Calculated properties

Compound, Space group, System, Functional, Remark, Result
bixbyite indium oxide, -, complex formed by a C-for-O substitution and interstitial H (C_O–H_i), HSE06, shallow levels aren't counted, lowest stable charge state -1 e
Sr5Te4S, I4/mmm, -, r²SCAN+rVV10, -, formation energy from the elements -2.09 eV atom⁻¹
NbMnP, "P21/m, monoclinic", -, r2SCAN, -, g(EF) 0.45 per eV per atom
Zr5Ti7O24, "Pc, monoclinic", -, r2SCAN, -, atomic volume 10.7 A^3/atom
KTlZnBr4, "P21/m, monoclinic", -, HSE06, -, theoretical electronic band gap 4.76 eV
TlCaSbI6, P312, -, r²SCAN+rVV10, -, shortest Sb–I distance 3.03 Å; shortest Ca–I distance 3.11 Å; shortest Tl–I distance 3.42 Å
MgZrZnIn, Pmmm, -, r2SCAN, -, Vzz at the Mg nucleus 1.48 ×10²¹ V/m²; EFG asymmetry parameter η at the Mg site 0.11; abs(CQ) for Mg 7.13 MHz; highest nuclear quadrupole resonance frequency of magnesium 2.13 MHz; Vzz at the Zr nucleus -1.70 ×10²¹ V/m²; EFG asymmetry parameter η at the Zr site 0.80
ScRhAl, "P-62m, hexagonal", -, r2SCAN, -, partial DOS of Sc 3d states at EF per eV and Sc atom 0.75; partial DOS of Rh 4d states at EF per eV and Rh atom 0.34; partial DOS of Al 3p states at EF per eV and Al atom 0.50